BiMnCa<sub>2</sub>O<sub>6</sub> (space group C2/m, No. 12); AM05; total magnetic moment per atom: 0.29 μ_B/atom
double perovskite ZrMgLa<sub>2</sub>O<sub>6</sub>; HSE; total magnetic moment per atom: 0.00 μ_B/atom
In2BiTe (space group P4/mmm); r²SCAN; total magnetic moment per atom: 0.00 μ_B/atom
high-temperature BaSiO<sub>3</sub>; HSE; total magnetic moment per atom: 0.00 μ_B/atom
Bi<sub>2</sub>PbAg<sub>2</sub>Sr<sub>2</sub>Ra<sub>2</sub>Te<sub>6</sub> (space group R-3m, No. 166); r2SCAN+rVV10; total magnetic moment per atom: 0.00 μ_B/atom
InCoSc<sub>4</sub> (space group Immm, No. 71); r²SCAN; total magnetic moment per atom: 0.00 μ_B/atom
ZnCu<sub>6</sub>Pd (space group Fm-3m, No. 225); r²SCAN; total magnetic moment per atom: 0.00 μ_B/atom
V<sub>4</sub>SnO<sub>12</sub> (space group C2/c, No. 15); GGA-PBEsol; total magnetic moment per atom: 0.00 μ_B/atom
Sn<sub>2</sub>Co<sub>2</sub>La (space group C2/m, No. 12); r²SCAN; total magnetic moment per atom: 0.00 μ_B/atom
Bi<sub>2</sub>Ga<sub>4</sub>O<sub>10</sub> (space group P2<sub>1</sub>/c, No. 14); r2SCAN+rVV10; total magnetic moment per atom: 0.00 μ_B/atom
Pd5CuTe (space group P4/mmm); r²SCAN; total magnetic moment per atom: 0.00 μ_B/atom
Ni<sub>5</sub>PdFe<sub>2</sub> (space group Pbam, No. 55), under biaxial strain of -1% in the (001) plane; GGA-PBEsol; total magnetic moment per atom: 1.17 μ_B/atom
FePt2Mn (space group Pmmm); r²SCAN (remark: not the ground state); total magnetic moment per atom: 2.04 μ_B/atom
Fe<sub>2</sub>ThSiC (space group Cmcm, No. 63); r²SCAN; total magnetic moment per atom: 0.00 μ_B/atom
HgEu (space group Pm-3m, No. 221); r²SCAN; total magnetic moment per atom: 0.00 μ_B/atom
PtCo<sub>2</sub>FeN (space group P4/mmm, No. 123), +2% biaxial strain in (001), no Poisson relaxation; LDA; total magnetic moment per atom: 1.15 μ_B/atom